Formula & Symmetry & Method & Result & lab value \\
\hline
Zr$_{3}$Si$_{2}$ & P4/mbm & DFT (r2SCAN) & E above hull 0.0 meV per atom; cohesive energy of the solid 6.21 eV per atom; D(E$_{F}$) 0.76 per eV per atom; band-structure Sommerfeld coefficient γ$_{band}$ 9.00 mJ/(mol K²); ρ 5.85 g/cm^3 & density 5.86 g/cm³ (D5_a tetragonal) \\
ScAuAl2 & Cmcm & DFT (r2SCAN) & E above hull 5 meV per atom; cohesive energy of the solid 4.33 eV per atom; D(E$_{F}$) 0.32 per eV per atom; band-structure Sommerfeld coefficient γ$_{band}$ 2.96 mJ/(mol K²); ρ 6.90 g/cm^3; formation energy per atom including spin-orbit coupling -0.697 eV per atom & - \\
Sc6NiRu & I4/mmm & DFT (r2SCAN) & E above hull 63 meV per atom; cohesive energy of the solid 4.65 eV per atom; D(E$_{F}$) 0.68 per eV per atom; band-structure Sommerfeld coefficient γ$_{band}$ 12.72 mJ/(mol K²); ρ 4.32 g/cm^3 & - \\
BaPd$_{4}$Si$_{2}$ & P4$_{2}$/mnm & DFT (r2SCAN) & E above hull 131 meV per atom; cohesive energy of the solid 4.57 eV per atom; D(E$_{F}$) 0.64 per eV per atom; band-structure Sommerfeld coefficient γ$_{band}$ 10.57 mJ/(mol K²); ρ 8.23 g/cm^3 & - \\
Y2CoNiC & P4/mmm & DFT (r2SCAN) & E above hull 85 meV per atom; cohesive energy of the solid 5.33 eV per atom; D(E$_{F}$) 0.39 per eV per atom; band-structure Sommerfeld coefficient γ$_{band}$ 4.55 mJ/(mol K²); ρ 5.93 g/cm^3 & - \\
Ba3Pd4Bi2 & C2/m & r2SCAN+rVV10 & E above hull 50 meV per atom; cohesive energy of the solid 4.02 eV per atom; D(E$_{F}$) 0.21 per eV per atom; band-structure Sommerfeld coefficient γ$_{band}$ 4.50 mJ/(mol K²); ρ 8.36 g/cm^3; formation energy per atom including spin-orbit coupling -0.708 eV per atom & - \\
CaLa$_{3}$Mg$_{4}$ & Pmmm & DFT (r2SCAN) & E above hull 12 meV per atom; cohesive energy of the solid 2.70 eV per atom; D(E$_{F}$) 0.86 per eV per atom; band-structure Sommerfeld coefficient γ$_{band}$ 16.32 mJ/(mol K²); ρ 3.64 g/cm^3 & - \\
ScNi$_{6}$Ge$_{4}$ & P$\bar{6}$m2 & DFT (r2SCAN) & E above hull 0.0 meV per atom; cohesive energy of the solid 4.76 eV per atom; D(E$_{F}$) 0.53 per eV per atom; band-structure Sommerfeld coefficient γ$_{band}$ 13.9 mJ/(mol K²); ρ 7.96 g/cm^3 & - \\
Sc$_{3}$Sn & Pmmn & DFT (r2SCAN) & E above hull 23 meV per atom; cohesive energy of the solid 4.32 eV per atom; D(E$_{F}$) 0.43 per eV per atom; band-structure Sommerfeld coefficient γ$_{band}$ 4.08 mJ/(mol K²); ρ 4.62 g/cm^3; formation energy per atom including spin-orbit coupling -0.486 eV per atom & - \\
Ca4Ag3In & R-3m & DFT (r2SCAN) & E above hull 18 meV per atom; cohesive energy of the solid 2.78 eV per atom; D(E$_{F}$) 0.44 per eV per atom; band-structure Sommerfeld coefficient γ$_{band}$ 8.32 mJ/(mol K²); ρ 4.81 g/cm^3 & - \\
Cu$_{7}$Zn$_{2}$Al$_{2}$ & Imm2 & DFT (r2SCAN) & E above hull 78 meV per atom; cohesive energy of the solid 3.50 eV per atom; D(E$_{F}$) 0.26 per eV per atom; band-structure Sommerfeld coefficient γ$_{band}$ 6.7 mJ/(mol K²); ρ 7.45 g/cm^3 & - \\
Y$_{2}$InSi & P2$_{1}$/m & DFT (r2SCAN) & E above hull 41 meV per atom; cohesive energy of the solid 4.56 eV per atom; D(E$_{F}$) 0.64 per eV per atom; band-structure Sommerfeld coefficient γ$_{band}$ 6.08 mJ/(mol K²); ρ 5.31 g/cm^3 & - \\
CaZnF$_{5}$ & C2/c & DFT (r2SCAN) & E above hull 67 meV per atom; cohesive energy of the solid 4.01 eV per atom; D(E$_{F}$) 0.23 per eV per atom; band-structure Sommerfeld coefficient γ$_{band}$ 3.85 mJ/(mol K²); ρ 3.34 g/cm^3 & - \\
Th$_{2}$C$_{2}$S & C2/c & DFT (r2SCAN) & E above hull 0.0 meV per atom; cohesive energy of the solid 7.19 eV per atom; D(E$_{F}$) 0.35 per eV per atom; band-structure Sommerfeld coefficient γ$_{band}$ 4.20 mJ/(mol K²); ρ 9.04 g/cm^3; formation energy per atom including spin-orbit coupling -1.170 eV per atom & - \\
V2Mo3Ru & I41/amd & DFT (r2SCAN) & E above hull 81 meV per atom; cohesive energy of the solid 5.55 eV per atom; D(E$_{F}$) 0.62 per eV per atom; band-structure Sommerfeld coefficient γ$_{band}$ 8.82 mJ/(mol K²); ρ 9.39 g/cm^3 & - \\
SrPd$_{7}$Sn$_{2}$P$_{2}$ & C2/m & DFT (r2SCAN) & E above hull 111 meV per atom; cohesive energy of the solid 4.24 eV per atom; D(E$_{F}$) 0.39 per eV per atom; band-structure Sommerfeld coefficient γ$_{band}$ 11.2 mJ/(mol K²); ρ 8.28 g/cm^3; formation energy per atom including spin-orbit coupling -0.582 eV per atom & - \\